DFT results

Task: estimate the PBEsol result for NbNiCuAl (F-43m).
Answer: unit cell volume 213.8 Å³ and number of atoms in the cell 16

Q: What does PET-MAD-S 1.6+D3(BJ) (machine-learned potential) give for SnPtS2Se2 (Cm)?
A: The unit cell volume (12 atoms) is 268.6 Å³.

Q: What does r2SCAN give for hexagonal In3Pt2Y (No. 191)?
A: The unit cell volume (6 atoms) is 127.4 Å³.

Task: estimate the vdW-DF3-opt2 result for rhombohedral K5H4Cl (No. 166).
Answer: unit cell volume (hexagonal axes, Z = 3) 714.4 Å³

Task: estimate the HSE06 result for tetragonal TaLi3Se4 (No. 121).
Answer: unit cell volume 402.8 Å³, number of atoms in the cell 16 and volume per atom 25.17 Å³

Task: estimate the r2SCAN result for trigonal In2NbZr3C2 (No. 156).
Answer: unit cell volume (Z = 1) 141.5 Å³

Task: estimate the r2SCAN result for rhombohedral Pd6Sr2BAs (No. 166).
Answer: unit cell volume (hexagonal axes, Z = 3) 555.9 Å³

Task: estimate the r²SCAN+rVV10 result for rhombohedral AuCsTe (No. 167).
Answer: unit cell volume (hexagonal axes) 2102 Å³, number of formula units Z 18 and volume per atom 38.93 Å³

Q: What does PET-OMAD-S (machine-learned potential) give for tetragonal ordered Sn0.375Si0.625 (No. 121)?
A: The unit cell volume is 313.9 Å³, the number of atoms in the cell is 16 and the volume per atom is 19.62 Å³.

Task: estimate the HSE06+D3 result for C3H9ClSi (P21/m).
Answer: unit cell volume 313.3 Å³ and number of atoms in the cell 28

Q: What does TM give for ZrPtGe (P63mc)?
A: The unit cell volume (6 atoms) is 105.2 Å³ and the volume per atom is 17.54 Å³.

Q: What does r2SCAN give for trigonal KBe2BO3F2 (No. 150)?
A: The unit cell volume (9 atoms) is 109.6 Å³.

Q: What does r2SCAN give for cubic AlDy (No. 221)?
A: The unit cell volume is 46.79 Å³ and the number of atoms in the cell is 2.

Task: estimate the r2SCAN result for triclinic AgKHF6 (No. 1).
Answer: unit cell volume (9 atoms) 130.4 Å³

Q: What does SevenNet-0+D3(BJ) (machine-learned potential) give for Ba2ZrHfO6 (P4/mmm)?
A: The unit cell volume (10 atoms) is 148.8 Å³ and the volume per atom is 14.88 Å³.

Q: What does r2SCAN give for ScMg2Rh3 (P-3m1)?
A: The unit cell volume is 91.68 Å³ and the number of atoms in the cell is 6.

Q: What does HSE06 give for monoclinic Na2SiS3 (No. 12)?
A: The unit cell volume (Z = 4) is 547.9 Å³.

Q: What does r2SCAN give for Ca3MoO6 (R-3c)?
A: The unit cell volume (hexagonal axes, Z = 6) is 807.6 Å³ and the volume per atom is 13.46 Å³.

Q: What does PET-MAD-S 1.6+D3(BJ) (machine-learned potential) give for Te-I?
A: The unit cell volume is 104.6 Å³ and the number of atoms in the cell is 3.

Q: What does r2SCAN give for trigonal Zn2Ag2Ca3P4 (No. 164)?
A: The unit cell volume (11 atoms) is 222.6 Å³.

Task: estimate the PBEsol result for Pb3SnO6 (R-3).
Answer: unit cell volume (hexagonal axes, 30 atoms) 432.5 Å³ and volume per atom 14.42 Å³

Task: estimate the r²SCAN+D3(BJ)-ATM result for hexagonal Al2Au3Ca (No. 191).
Answer: unit cell volume 115.3 Å³ and number of formula units Z 1

Q: What does r2SCAN give for La3Ru2Sn3 (Cmcm)?
A: The unit cell volume (Z = 4) is 843.2 Å³.

Q: What does PBEsol give for B1 NaBr?
A: The unit cell volume is 207.0 Å³ and the number of atoms in the cell is 8.

Task: estimate the HSE06 result for monoclinic ScYSe2O6F2 (No. 6).
Answer: unit cell volume 186.8 Å³ and number of formula units Z 1

Q: What does r2SCAN give for tetragonal Ga3V4Nb (No. 123)?
A: The unit cell volume (Z = 1) is 119.0 Å³.

Q: What does r2SCAN give for MnHg3S2Te2 (R-3m)?
A: The unit cell volume (hexagonal axes) is 570.0 Å³ and the number of atoms in the cell is 24.

Task: estimate the PBEsol result for tetragonal TaSbO5 (No. 107).
Answer: unit cell volume 259.7 Å³ and number of formula units Z 2

Task: estimate the r2SCAN result for tetragonal Ru4VNb3 (No. 123).
Answer: unit cell volume (8 atoms) 121.7 Å³

Q: What does r²SCAN+D3(BJ) give for monoclinic Zn8Te3Se5 (No. 8)?
A: The unit cell volume is 795.0 Å³ and the number of formula units Z is 2.

Task: estimate the MACE-MPA-0 (machine-learned potential) result for trigonal MoWTa2C4 (No. 156).
Answer: unit cell volume 87.26 Å³, number of formula units Z 1 and volume per atom 10.91 Å³

Q: What does LDA give for Lu2Ge2O7 (C2/m)?
A: The unit cell volume (22 atoms) is 288.4 Å³.